Computed values

We ran r2SCAN meta-GGA on cubic YbB₁₂ (#225) and found that its CIE 1976 lightness is 65, its CIELAB a* is 1, its b* coordinate in CIELAB colour space is 2 and its colour coordinate C* (CIELAB) is 3. We ran r2SCAN meta-GGA on monoclinic RuRb₂Cs₂O₄ (#12) and found that its convex hull distance ΔE_hull is 0.0 meV/atom, its energy of cohesion is 3.64 eV/atom and its calculated density is 4.88 g/cm^3. When orthorhombic GaMn₄C₂ (#63) is calculated with r2SCAN meta-GGA, the mean Bader atomic volume of manganese is 10.0 Å³, the mean Bader atomic volume of gallium is 16.1 Å³ and the mean Bader atomic volume of carbon is 10.1 Å³. We ran PBE0 on a complex of yttrium replacing zirconium and gallium replacing hafnium in ZrHfO₄ (#7) (an ordered alloy) and found that its binding energy for (Ga_Hf-Y_Zr)× from Ga_Hf× + Y_Zr× (positive = bound) is 1.26 eV and its binding energy for (Ga_Hf-Y_Zr)′′ from Ga_Hf′ + Y_Zr′ (positive = bound) is -0.06 eV. We ran r2SCAN+rVV10 with HSE06 band edges on interstitial H in Ag2Ga2TeSe3 (C2) and found that its (+/-) CTL above the VBM is 0.99 eV and its (+/-) CTL below the CBM is 0.37 eV. We ran r2SCAN meta-GGA on Sc5HfAu6 (Immm) and found that its ħω_p is 4.14 eV, its Fermi velocity vF (rms) is 4.53 ×10⁵ m/s, its ρ·λ is 14.1 ×10⁻¹⁶ Ω m², its plasma frequency along the direction where it is lowest is 3.42 eV, its maximum Drude plasma frequency is 4.55 eV and its ρ × λ (best axis) is 12.6 ×10⁻¹⁶ Ω m². We ran r2SCAN meta-GGA on tetragonal In₃PdBa (#107) and found that its number of electrons in occupied 5p states per In atom is 2.2 and its barycentre of the filled part of the In 5p band referenced to the Fermi energy is -2.43 eV. We ran r2SCAN meta-GGA on orthorhombic Au₆ZrSc₅ (#71) and found that its zirconium electric field gradient (Vzz) is -2.10 ×10²¹ V/m², its magnitude of the Zr quadrupole coupling constant is 8.94 MHz and its position of the highest-frequency peak in the zirconium NQR spectrum is 2.62 MHz. When trigonal AlInScN₃ (#156) (-1.2% uniaxial strain along [0001]) is calculated with r2SCAN meta-GGA, the a-axis length is 3.408 Å, the c-axis lattice parameter is 16.00 Å, the calculated density is 4.720 g/cm^3, the mean distance to the closest neighbouring atom is 2.008 Å, the distance from indium to the closest atom in its first coordination shell is 2.107 Å and the longest In–neighbour distance in the first coordination sphere is 2.212 Å. We ran r2SCAN meta-GGA on tetragonal Zn₂Ni₉Hf (#123) and found that its magnitude of the Zn quadrupole coupling constant is 0.530 MHz and its position of the highest-frequency peak in the zinc NQR spectrum is 0.159 MHz. When rhombohedral SnZrO₃ (#148) is calculated with r2SCAN meta-GGA, the average volume per atom is 18.2 Å3/atom. We ran r2SCAN meta-GGA on N in place of C at the interface of Ti3SiC2(0001) on 4H-SiC(0001) (3.05×10¹⁴ per cm²) (remark: the cell has a built-in field; an idealized interface; this method failed its lab check on Si and Ge) and found that its ΦBn is 0.88 eV and its SBH for holes is 1.72 eV.